Crystal	Symmetry	Case	Theory	Phonon frequency at which cumulative κ<sub>lat</sub> reaches 50% of the total [1/cm]	Phonon frequency at which cumulative κ<sub>lat</sub> reaches 90% of the total [1/cm]
hexagonal Mn<sub>5</sub>Si<sub>3</sub>	-	at 600 K	DFT-r2SCAN	90	224
spinel HgAl<sub>2</sub>Se<sub>4</sub>	-	at 300 K	DFT-r2SCAN	32	132
Sb2Se3	P21/c	at 300 K	r2SCAN+rVV10	29	59
Ba2Cu2US5	C2/m	at 300 K	DFT-r2SCAN	40	84
BaMnAsO<sub>6</sub>	P312, trigonal	at 600 K	r2SCAN+U	61	168
W2SeS3	Pm	at 300 K	r2SCAN+rVV10	77	124
BaMg<sub>5</sub>Si<sub>3</sub>	Cmcm, orthorhombic	at 600 K	DFT-r2SCAN	58	232
Ba<sub>6</sub>PdS<sub>5</sub>	C2/m, monoclinic	at 300 K	r2SCAN+rVV10	34	75
iron(III) oxyfluoride	Pnma, orthorhombic	at 300 K	r2SCAN+U	78	272
lithium aluminum nitride	Ia-3, cubic	at 300 K	DFT-r2SCAN	117	309
BaB<sub>2</sub>S<sub>4</sub>	Cc, monoclinic	at 600 K	DFT-r2SCAN	42	348
NiPdV<sub>2</sub>O<sub>8</sub>	P-3m1, trigonal	at 600 K	r2SCAN+U	80	278
calcite-type ytterbium orthoborate	-	at 600 K	DFT-r2SCAN	61	173
BaSr<sub>2</sub>MgSi<sub>2</sub>O<sub>8</sub>	P-3m1, trigonal	at 600 K	DFT-r2SCAN	125	409
ScGeTaO<sub>6</sub>	P4<sub>2</sub>nm, tetragonal	at 300 K	DFT-r2SCAN	68	228
Ca2TaWO6	R3	at 300 K	r2SCAN+U	60	278
Co<sub>2</sub>FeGa	Fm-3m, cubic	at 300 K	DFT-r2SCAN	165	242
Ca<sub>5</sub>Sb<sub>3</sub>F	I4/mcm, tetragonal	at 300 K	r2SCAN+rVV10	43	150
NaLi<sub>2</sub>AcBi<sub>2</sub>	P-3m1, trigonal	at 300 K	r2SCAN+rVV10	37	66
Al<sub>5</sub>O<sub>3</sub>N<sub>3</sub>	Pmm2, orthorhombic	at 300 K	DFT-r2SCAN	146	333
Cs<sub>2</sub>BaThS<sub>4</sub>	P2/m, monoclinic	at 300 K	r2SCAN+rVV10	46	107
KYCu<sub>2</sub>O<sub>4</sub>	P4/mmm, tetragonal	at 300 K	DFT-r2SCAN	88	270
lanthanum(III) selenite	Pnma, orthorhombic	at 300 K	DFT-r2SCAN	38	182
gadolinium disulfide	P2<sub>1</sub>/c, monoclinic	at 300 K	DFT-r2SCAN	50	131